Computed values

MoPd3Pt3 in P6_3/m; r²SCAN; mean Bader charge (Mo) 1.27 e; mean Bader charge (Pd) -0.02 e; mean Bader charge (Pt) -0.41 e
Zr2TiNi4As4 in Pm; r²SCAN; mean Bader charge (Zr) 1.58 e; mean Bader charge (Ti) 1.45 e; mean Bader charge (Ni) -0.19 e; mean Bader charge (As) -0.97 e
GeMn3N in Pm-3m; r²SCAN; mean Bader charge (Mn) 0.88 e; mean Bader charge (Ge) -0.96 e; mean Bader charge (N) -1.68 e
EuH2 in P6_3/mmc; r²SCAN; mean Bader charge (Eu) 1.38 e; mean Bader charge (H) -0.69 e
Cu3MnTi8 in P4/mmm; r²SCAN; mean Bader charge (Mn) -0.87 e; mean Bader charge (Cu) -1.19 e
Ba2BiPZn in P2_1/m; r²SCAN+rVV10; mean Bader charge (Ba) 1.33 e; mean Bader charge (Zn) 0.13 e; mean Bader charge (Bi) -1.23 e; mean Bader charge (P) -1.55 e
AgAl2Y5 in I4/mcm; r²SCAN; mean Bader charge (Y) 1.30 e; mean Bader charge (Ag) -2.44 e; mean Bader charge (Al) -2.02 e
Au2LaY3 in Pmc2_1; r²SCAN; mean Bader charge (La) 1.13 e; mean Bader charge (Y) 1.47 e; mean Bader charge (Au) -2.77 e
Bi2InSe4 in R-3m; r²SCAN+rVV10; mean Bader charge (Bi) 1.04 e; mean Bader charge (In) 0.97 e; mean Bader charge (Se) -0.76 e
Li3Pa2Se6U in C2/m; r²SCAN; mean Bader charge (Li) 0.91 e; mean Bader charge (Pa) 1.73 e; mean Bader charge (U) 1.80 e; mean Bader charge (Se) -1.33 e
molybdomenite (O3PbSe); r²SCAN; mean Bader charge (Pb) 1.49 e; mean Bader charge (Se) 2.00 e; mean Bader charge (O) -1.16 e
AuLa2Sn in Amm2; r²SCAN; mean Bader charge (La) 1.46 e; mean Bader charge (Au) -1.57 e; mean Bader charge (Sn) -1.36 e